DFT results

HSE06 predicts that K2CN2 [C2/m] has an electronic permittivity of 2.58, a refractive index of 1.60, a birefringence of 0.263, a reflectance below the gap of 0.054 and an electronic polarisability of 7.36 Å³ per formula unit. HSE06 gives PdZnMgO4 [Imma] an electronic permittivity of 5.15, a refractive index of 2.27, a birefringence of 0.438, a reflectance below the gap of 0.151 and an electronic polarisability of 10.5 Å³ per formula unit. HSE06 gives TiOF2 [C2221] an electronic permittivity of 3.42, a refractive index of 1.85, a birefringence of 0.255, a reflectance below the gap of 0.089 and an electronic polarisability of 5.15 Å³ per formula unit. r²SCAN predicts that WIn2Ba3O9 [Immm] has an electronic permittivity of 4.48, an ionic permittivity of 26.1, a refractive index of 2.12, a birefringence of 0.005, a reflectance below the gap of 0.128 and an electronic polarisability of 27.8 Å³ per formula unit. HSE06 gives Al2CaSi6O16 [P1] an electronic permittivity of 2.26, a refractive index of 1.50, a birefringence of 0.019, a reflectance below the gap of 0.040 and an electronic polarisability of 24.8 Å³ per formula unit. HSE06 predicts that GaZn2AgSe4 [I-42m] has an electronic permittivity of 6.53, a refractive index of 2.56, a birefringence of 0.007, a reflectance below the gap of 0.191 and an electronic polarisability of 29.4 Å³ per formula unit. HSE06 predicts that hexagonal TcBaO3 has an electronic permittivity of 6.05, a refractive index of 2.46, a birefringence of 0.187, a reflectance below the gap of 0.178 and an electronic polarisability of 10.2 Å³ per formula unit. r2SCAN and r2SCAN+rVV10 gives La3SbS6 [Cmc2_1] (remark: has imaginary modes) an electronic permittivity of 6.99, a refractive index of 2.64, a birefringence of 0.293, a reflectance below the gap of 0.203, an electronic polarisability of 43.1 Å³ per formula unit and a highest polar longitudinal frequency of 340 cm-1. r²SCAN predicts that YLaO3 [Imma] (remark: has imaginary modes) has an electronic permittivity of 4.25, a refractive index of 2.06, a birefringence of 0.092, a reflectance below the gap of 0.120, an electronic polarisability of 9.61 Å³ per formula unit and a highest polar longitudinal frequency of 629 cm-1.